When CaRhBi$_2$ (#63) is calculated with r²SCAN+rVV10, the wavelength (dip in reflectance) is 460 nm and the reflectance (dip in reflectance) is 44 %.
When ZrTi$_2$Co$_2$ (#36) is calculated with r²SCAN, the wavelength (dip in reflectance) is 570 nm and the reflectance (dip in reflectance) is 54 %.
We ran r²SCAN on YCu$_8$In$_3$ (#160) and found that its wavelength (dip in reflectance) is 440 nm and its reflectance (dip in reflectance) is 57 %.
When Mg$_2$ZrRh (#99) is calculated with r²SCAN, the wavelength (dip in reflectance) is 540 nm and the reflectance (dip in reflectance) is 42 %.
When LiBaPt$_2$Sn$_2$ (#164) is calculated with r²SCAN, the wavelength (dip in reflectance) is 670 nm and the reflectance (dip in reflectance) is 55 %.
When Y$_4$PS$_2$ (#12) is calculated with r²SCAN, the wavelength (dip in reflectance) is 420 nm and the reflectance (dip in reflectance) is 28 %.
We ran r²SCAN on CrRh$_2$Au (#123) and found that its wavelength (dip in reflectance) is 410 nm and its reflectance (dip in reflectance) is 62 %.
When Y$_4$NiRh$_2$ (#166) is calculated with r²SCAN, the wavelength (dip in reflectance) is 470 nm and the reflectance (dip in reflectance) is 37 %.